Calculated properties

Compound & Symmetry & Functional & Result & measured \\
\hline
anatase-type SnO2 & I41/amd & r²SCAN & shear modulus μ 55.2 GPa; Young's modulus E 149 GPa; lateral contraction ratio ν 0.35; density ρ 6.13 g/cm³; hydrostatic bulk modulus 164 GPa; universal anisotropy index (5G_V/G_R + K_V/K_R − 6) 1.0 & SnO2 (P42/mnm): shear modulus = 101.7 GPa, Young's modulus = 263 GPa (298 K), Poisson's ratio = 0.29 (298 K); SnO2 (cassiterite (rutile structure), P42/mnm): bulk modulus = 212.3 GPa (298 K, adiabatic); SnO2 (cassiterite, P42/mnm): density = 6.99 g/cm³ (pure material) \\
CaPo & Fm-3m, no. 225 & r2SCAN+rVV10 & shear modulus μ 24 GPa; Young's modulus E 59 GPa & - \\
Sc12Ir3Br16 & P-1 & r2SCAN+rVV10 & shear modulus μ 11.0 GPa; Young's modulus E 27.2 GPa; lateral contraction ratio ν 0.24; density ρ 4.64 g/cm³; hydrostatic bulk modulus 14.3 GPa; universal anisotropy index (5G_V/G_R + K_V/K_R − 6) 2.9 & - \\
PbC4NH5S2 & P-1 & r²SCAN & shear modulus μ 9.6 GPa; Young's modulus E 23.6 GPa; lateral contraction ratio ν 0.23; density ρ 3.29 g/cm³; hydrostatic bulk modulus 10.4 GPa; universal anisotropy index (5G_V/G_R + K_V/K_R − 6) 5.6 & - \\
Ga4Fe & Im-3m, no. 229 & r²SCAN & shear modulus μ 55.3 GPa; Young's modulus E 138 GPa; lateral contraction ratio ν 0.24; density ρ 6.53 g/cm³; hydrostatic bulk modulus 89.4 GPa; universal anisotropy index (5G_V/G_R + K_V/K_R − 6) 0.00 & - \\
Be2NbZr3B6 & P6/mmm, no. 191 & r²SCAN & shear modulus μ 218 GPa; Young's modulus E 492 GPa & - \\
ZnNiLa2 & P21/m, no. 11 & r²SCAN & shear modulus μ 11 GPa; Young's modulus E 29 GPa & - \\
Ho2Te3 & Fddd, no. 70 & r2SCAN+rVV10 & shear modulus μ 24.9 GPa; Young's modulus E 61.0 GPa; lateral contraction ratio ν 0.23; density ρ 7.00 g/cm³; hydrostatic bulk modulus 37.1 GPa; universal anisotropy index (5G_V/G_R + K_V/K_R − 6) 0.31 & - \\